Within r2SCAN, Ca<sub>3</sub>Ag<sub>3</sub>Au<sub>2</sub> (P-62m, hexagonal) is found to have an energy above the ground-state hull of 20 meV/atom, a crystal binding energy relative to isolated atoms of 3.24 eV per atom, a DOS at E<sub>F</sub> of 0.32 per eV per atom, a bare linear specific-heat coefficient γ<sub>b</sub> of 6.08 mJ/(mol K²), a crystal density of 7.44 g/cm^3 and an E<sub>form</sub> (SOC) of -0.526 eV per atom. Within PBEsol+DMFT, TiFeP (Pnma) is found to have an electronic specific heat coefficient of 8.271 mJ/(mol K²). plutonium antimonide (PuSb) (P4/mmm, tetragonal) was studied in r2SCAN+rVV10, where its energy above the ground-state hull equals 95 meV/atom, its crystal binding energy relative to isolated atoms equals 4.12 eV per atom, its DOS at E<sub>F</sub> equals 0.78 per eV per atom, its bare linear specific-heat coefficient γ<sub>b</sub> equals 3.70 mJ/(mol K²), its crystal density equals 11.21 g/cm^3 and its E<sub>form</sub> (SOC) equals -0.810 eV per atom. When PuSb (Fm-3m) is measured, the formation enthalpy is -150 kJ/mol (298 K). When PuSb (fcc, Fm-3m) is measured, the density is 9.86 g/cm³. CuMnOsO<sub>6</sub> (P-31c, trigonal) was studied in r2SCAN+U, where its energy above the ground-state hull equals 70 meV/atom, its DOS at E<sub>F</sub> equals 0.35 per eV per atom, its bare linear specific-heat coefficient γ<sub>b</sub> equals 7.38 mJ/(mol K²), its crystal density equals 7.33 g/cm^3 and its E<sub>form</sub> (SOC) equals -1.267 eV per atom. Fe<sub>3</sub>SnGe (R-3m, rhombohedral) was studied in r2SCAN, where its vibrational entropy at 50 K equals 12.5 J/(mol K), its vibrational entropy at 100 K equals 48.5 J/(mol K), its vibrational entropy at 200 K equals 114.0 J/(mol K), its vibrational entropy at 298 K equals 159.0 J/(mol K), its vibrational entropy at 600 K equals 243.0 J/(mol K) and its vibrational entropy at 1000 K equals 306.0 J/(mol K). Within PBEsol+DMFT, Hf<sub>2</sub>CrIr (P4/mmm, tetragonal) is found to have an electronic specific heat coefficient of 11.640 mJ/(mol K²). Within r2SCAN, MgGaRhO<sub>4</sub> (P4<sub>1</sub>22, tetragonal) is found to have a constant-volume heat capacity (Cv, 50 K) of 9.8 J/(mol K), a constant-volume heat capacity (Cv, 100 K) of 37.8 J/(mol K), a constant-volume heat capacity (Cv, 200 K) of 94.5 J/(mol K), a constant-volume heat capacity (Cv, 298 K) of 127.4 J/(mol K), a constant-volume heat capacity (Cv, 600 K) of 160.3 J/(mol K) and a constant-volume heat capacity (Cv, 1000 K) of 169.4 J/(mol K). Pd2PtSn2 (Cmc21) was studied in r2SCAN, where its energy above the ground-state hull equals 79 meV/atom, its crystal binding energy relative to isolated atoms equals 4.56 eV per atom, its DOS at E<sub>F</sub> equals 0.34 per eV per atom, its bare linear specific-heat coefficient γ<sub>b</sub> equals 4.00 mJ/(mol K²), its crystal density equals 11.96 g/cm^3 and its E<sub>form</sub> (SOC) equals -0.459 eV per atom. Within PBEsol+DMFT, TaNiSi (F-43m) (-1% biaxial strain in the (001) plane) is found to have an electronic specific heat coefficient of 5.313 mJ/(mol K²). Co<sub>3</sub>Ni<sub>3</sub>In<sub>2</sub> (R3m, rhombohedral) was studied in PBEsol+DMFT, where its electronic specific heat coefficient equals 33.184 mJ/(mol K²). IrCo(10-11) (R-3m, rhombohedral) (4.5 Å thick layer) was studied in PBEsol+DMFT, where its electronic specific heat coefficient equals 28.72 mJ/(mol K²). Within r2SCAN, Sr<sub>2</sub>P<sub>2</sub>TeO<sub>9</sub> (P-1, triclinic) is found to have a vibrational entropy at 50 K of 25 J/(mol K), a vibrational entropy at 100 K of 84 J/(mol K), a vibrational entropy at 200 K of 193 J/(mol K), a vibrational entropy at 298 K of 280 J/(mol K), a vibrational entropy at 600 K of 476 J/(mol K) and a vibrational entropy at 1000 K of 641 J/(mol K). Within PBEsol+DMFT, VMnIrPt (Pmmm) is found to have an electronic specific heat coefficient of 34.168 mJ/(mol K²). Y<sub>6</sub>Ni<sub>2</sub>Rh (Immm, orthorhombic) was studied in PBEsol+DMFT at 600 K with a fixed double counting, where its minimum of the magnetic-ion character at the VBM and at the CBM (DMFT, 0 if gapless or if the gap is set by a wide band) equals 0.00 % and its electronic heat capacity coefficient by DMFT equals 20.16 mJ/(mol K²). ZnRh<sub>2</sub>O<sub>5</sub> (Pmn2<sub>1</sub>, orthorhombic) was studied in PET-OMat, harmonic, at constant volume, on a structure that the potential relaxed and DFT didn't, where its constant-volume heat capacity C<sub>V</sub> at 298 K (MLIP, harmonic approximation) equals 148.8 J/(mol K). Within PBEsol+DMFT, Ba<sub>2</sub>WMoO<sub>6</sub> (Fm-3m, cubic) (pressure: 10 GPa) is found to have an electronic specific heat coefficient of 23.85 mJ/(mol K²).